DFT results

Crystal	Symmetry	Method	Formation energy referenced to the Cmcm phases of CaSnO$_3$ and SrSnO$_3$ [meV per atom]
orthorhombic ordered Sr$_{0.5}$Ca$_{0.5}$SnO$_3$	Amm2	PBEsol+D3(BJ)	5.152